First-principles data

KNaTe (No. 62), small hole polaron
functional: r2SCAN+rVV10
E_ST: 0.07 eV
E_t − E_v: 0.47 eV
lattice deformation energy: 0.40 eV

bromellite (BeO), F_O
functional: HSE06
remark: some electrons of F_O(-3) may be the host's own
net spin moment at charge -3: 0 μ_B

Cu2GeTe3(121)/Al4CO4(010) junction
functional: r2SCAN+rVV10
remark: this method failed a lab check: work of separation
work per unit area to separate the interface into two free surfaces: 0.890 J/m^2

Na2Ga2GeO6 (No. 12), Ga_Na
functional: HSE06
remark: further charges may be stable
(+2/0) transition level above the valence band: 3.40 eV
(+2/0) transition level below the conduction band: 1.75 eV

LaPtAlO6 (No. 149), at a temperature of 600 K
functional: r2SCAN
phonon frequency below which 50% of the heat is carried: 61 1/cm
phonon frequency below which 90% of the heat is carried: 195 1/cm

Hg3BeSe4 (No. 121), conduction-band electrons
functional: r2SCAN + spin-orbit coupling
remark: The undoped crystal's own electrons and holes change the coefficient by 10 μV/K or more up to 10¹⁸ per cm³ at 600 K and up to 10¹⁸ at 900 K, and the second set's often at heavier doping and lower temperature too. Those values hang on the gap, and on giving electrons and holes the same relaxation time. r2SCAN usually makes a gap too narrow. HSE06 gives these bands a gap of 0.71 eV
Seebeck coefficient S at T = 300 K and doping concentration 1e+18 cm⁻³: -125 uV/K
Seebeck coefficient S at T = 300 K and doping concentration 1e+19 cm⁻³: -44 uV/K

Sc2CuAuC (P4/mmm), at 4 GPa
functional: HSE06
N(E) within ~0.2 eV of E_F: 0.389 states/eV per atom

La3AsTe2 (No. 12)
functional: r2SCAN+rVV10
As 4p-band center vs. E_F (occupied states): -2.73 eV
per-atom electron population of the occupied Te(5s) states: 1.6
Te 5s-band center vs. E_F (occupied states): -12.06 eV
per-atom electron population of the occupied Te(5p) states: 4.4
Te 5p-band center vs. E_F (occupied states): -3.81 eV

hexagonal La(0001)/Au(111) junction
functional: r2SCAN+rVV10
work per unit area to separate the interface into two free surfaces: 3.07 J/m^2
smallest cross-interface atomic separation: 2.94 Å
contact potential difference V_CPD: -1.89 eV

Sc6AgAl2 (No. 136)
functional: r2SCAN
Fermi-level DOS projected onto Sc 3d orbitals (per eV per Sc atom): 1.05
Fermi-level DOS projected onto Ag 4d orbitals (per eV per Ag atom): 0.077
Fermi-level DOS projected onto Al 3p orbitals (per eV per Al atom): 0.24

body-centered cubic W(110)/AgI(110) junction
functional: r2SCAN+rVV10
smallest cross-interface atomic separation: 2.77 Å
interface dipole potential: 0.70 eV

Sr2NiCu (No. 160), V_Ni^{0}, 28-atom supercell, elemental reference states
functional: BEEF-vdW
remark: doubtful: it includes the strain energy of another functional's geometry
defect formation energy: 0.49 eV

CuIn2 (P4/nmm), on the lattice of AuIn2
functional: r2SCAN+SOC
N(E) within ~0.2 eV of E_F: 0.408 states/eV per atom

Ce2Mn3Cu9P7 (No. 174)
functional: r2SCAN
worst-axis ρ_0λ: 263 ×10⁻¹⁶ Ω m²

Hf2Ni2Pd (No. 127)
functional: r2SCAN
mean atomic volume: 15.5 Å³ per atom

Sr2YNbO6 (No. 12)
functional: r2SCAN
shear elastic modulus: 71.0 GPa
E: 184 GPa
Poisson's coefficient ν: 0.29
crystallographic density D_x: 5.32 g/cm³
hydrostatic bulk modulus: 147 GPa
Ranganathan–Ostoja-Starzewski anisotropy index: 0.31

GeSi64 (No. 215), at a temperature of 300 K
functional: r2SCAN
50% quantile of the κ_L-weighted phonon frequency distribution for a 100 nm grain size: 155 1/cm
90% quantile of the κ_L-weighted phonon frequency distribution for a 100 nm grain size: 292 1/cm

Fe22GaB6 (No. 216), (111) facet
functional: r2SCAN
surface energy per unit area: 2.37 J/m^2

K2Zn2Si8O19 (C2), at 300 K
functional: r2SCAN
90% quantile of the κ_L-weighted phonon frequency distribution for a 100 nm grain size: 438 1/cm

HfTa2Si2 (No. 127)
functional: r2SCAN
closest Si–Si contact distance: 2.42 Å
d_NN(Ta–Si): 2.63 Å
d_NN(Hf–Si): 2.70 Å

CdPbSe2 (No. 123)
functional: HSE06
calculated band-gap energy: 0.00 eV

Cs3CaCu2F9 (No. 5)
functional: r2SCAN+U
d_NN(Cu–F): 1.87 Å
d_NN(Ca–F): 2.20 Å
d_NN(Cs–F): 2.93 Å

bowieite (Rh2S3), holes in the valence band
functional: r2SCAN + spin-orbit coupling
remark: The undoped crystal's own electrons and holes change the coefficient by 10 μV/K or more up to 10¹⁹ per cm³ at 600 K and up to 10²⁰ at 900 K, and the second set's often at heavier doping and lower temperature too. Those values hang on the gap, and on giving electrons and holes the same relaxation time. r2SCAN usually makes a gap too narrow
maximum power factor divided by relaxation time at 300 K with a Seebeck coefficient magnitude of at least 100 μV/K: 3.7 ×10¹⁰ W/(m K² s)

BaMoO3(100)/ZrAl3(001) junction
functional: r2SCAN+rVV10
work per unit area to separate the interface into two free surfaces: 2.96 J/m^2
smallest cross-interface atomic separation: 2.06 Å
contact potential difference V_CPD: -1.05 eV